{"formula": "α-aluminum oxide", "sg": "R-3c, No. 167", "case": "complex of substitutional titanium on the aluminum site and substitutional zinc on the aluminum site (TiAl–ZnAl)", "xc": "HSE06", "remark": "shallow levels aren't counted", "maximum stable defect charge q [e]": 2, "lowest stable charge state [e]": -2}